| formula | space group | method | frequency of the lowest Γ-point optical mode (negative values denote imaginary frequencies) [cm^-1] |
|---|---|---|---|
| AlGaNbTi | Pmmm | HISS | 175.1 |
| Cs2Li4AsSb | Pmm2 | DFT-r2SCAN | 29.08 |
| seleninyl fluoride | P2$_{1}$/m | HSE06+D3 | 43.93 |
| ordered ZnSe$_{0.25}$Te$_{0.75}$ | R3m | DFT-PBEsol | 34.44 |